Calculated properties

We ran r2SCAN+SOC on LaCuAl2Ga intermetallic (I4mm, #107) (-3% biaxial strain in the (001) plane) and found that its density of states N(E) averaged over approximately E_F ± 0.2 eV is 0.254 states/eV per atom, its ΔE vs. the undeformed cell is 14.43 meV/atom and its half-trace of the in-plane stress tensor (compression negative) is -4.103 GPa.
We ran r2SCAN+rVV10 on Ba2MgSb2 (barium magnesium antimonide) (Cmc2_1, #36) and found that its compression modulus is 32 GPa.
When Ba3Mg7Au4 intermetallic (C2/m, #12) is calculated with r²SCAN, the unscreened plasma frequency is 3.63 eV, the root mean square (RMS) electron velocity on the Fermi surface is 4.54 ×10⁵ m/s, the ρλ is 18.9 ×10⁻¹⁶ Ω m², the lowest Drude plasma frequency is 2.69 eV, the max. plasma freq. is 4.45 eV and the resistivity scaling figure of merit ρλ for the best axis is 13.4 ×10⁻¹⁶ Ω m².
When YHfCu2 intermetallic (P4/mmm, #123) is calculated with r²SCAN, the compression modulus is 101 GPa.
When LiZr2Rh3 (P-3m1) is calculated with r²SCAN, the ΔH_f is -0.77 eV/atom.
We ran r²SCAN on Zr3NbRh2 intermetallic (P4/mmm, #123) and found that its volume is 18.5 Å^3/atom.
We ran r²SCAN on Zr3Ni2Ru intermetallic (P4/mmm, #123) and found that its reflectance at 450 nm is 44 %, its reflectance at 550 nm is 46 %, its reflectance at 633 nm is 51 % and its reflectance at 650 nm is 53 %.
When HfNI (R-3m) (at 300 K) is calculated with r2SCAN+rVV10, the median group velocity v_g of the heat carriers in the most thermally resistive direction is 1.2 km/s and the median heat-carrier lifetime in the least thermally conductive direction is 98 ps.
When Mo3S5Te (Cm) is calculated with DFT-LDA (remark: doubtful: it includes the strain energy of another functional's geometry), the ΔH_f is -0.99 eV/atom.
When Ba2Al2S5 (barium aluminum sulfide) (C2/c, #15) is calculated with r2SCAN+rVV10, the C46 is 4.4 GPa.
When PbVF6 (lead vanadium fluoride) (R-3m, #166) is calculated with GGA-PBEsol, the ΔH_f is -2.61 eV/atom.
When CaYb2O4 (calcium ytterbium oxide) (Pnma, #62) is calculated with r²SCAN, the depth of the other spin channel's band edge below the valence band maximum is 0.49 eV and the opposite-spin CBM relative to the overall CBM is 3.05 eV.
When BaGa4O7 (Pmn21) (+1% biaxial strain in the (001) plane, other dimensions held) is calculated with r²SCAN, the hole effective mass m_h* harmonically averaged over directions is 1.652 m_0, the ΔE vs. the undeformed cell is 0.550 meV/atom and the half-trace of the in-plane stress tensor (compression negative) is 0.928 GPa.
When Fe7Ga intermetallic (I4/mmm, #139) is calculated with r2SCAN+DMFT at 600 K with a fixed double counting, the magnetic-ion contribution to the states at the poorer edge of the DMFT gap (0 if there is no gap or a wide band sets it) is 0.00 % and the DMFT average long-lived local moment per Fe atom is 1.64 μ_B.
When AlTiTa intermetallic (P4/nmm, #129) is calculated with SG4, the volume is 16.8 Å^3/atom.
When EuMnSbF (P4/nmm, #129) is calculated with r2SCAN+U, the asymptotic Curie temperature is -465 K.
When CaSO3 (P2_1/m, #11) is calculated with r²SCAN, the mean Ca Bader volume is 12.0 Å³, the mean S Bader volume is 9.3 Å³ and the mean O Bader volume is 13.8 Å³.
When Zr3Ti3Ga2P (zirconium titanium gallium phosphide) (P-62m, #189) is calculated with HSE, the ΔH_f is -0.84 eV/atom.
We ran r2SCAN+rVV10 on CrVS4 (P-6m2) (at 300 K) and found that its frequency below which phonons contribute 50% of κ_L is 99 cm^-1 and its frequency below which phonons contribute 90% of κ_L is 195 cm^-1.
We ran r²SCAN on Y6RhPt5 (Immm) and found that its computed energy gap including spin-orbit interaction is 0.00 eV.
We ran r²SCAN on Ba5Sb2O9(O2) (C2/c, #15) and found that its avg. Bader charge (Ba) is 1.60 e, its avg. Bader charge (Sb) is 2.95 e and its avg. Bader charge (O) is -1.26 e.
We ran r2SCAN+D3(BJ) on a 2D form of ZrSe2 (zirconium selenide) (P6_3mc, #186) (4 layers) and found that its energy of cleavage is 0.34 J/m2.
We ran r2SCAN+rVV10 on LiCe2Br6 (C2/m) and found that its electric field gradient (EFG) V_zz at lithium nuclei is 0.25 ×10²¹ V/m², its EFG asymmetry parameter η at the Li site is 0.57, its absolute value of the nuclear quadrupole coupling constant of lithium is 0.242 MHz and its highest-frequency Li NQR line is 0.128 MHz.
When a 2D form of In2Sb2STe5 is calculated with r²SCAN, the ionization energy is 5.04 eV.